[r2SCAN meta-GGA] hafnium iron selenide (Hf6FeSe2) [P31m], substitutional Cl on the Se site (ClSe), 1 out of 6: density of states within about 0.4 eV of the Fermi level = 0.637 states/eV per atom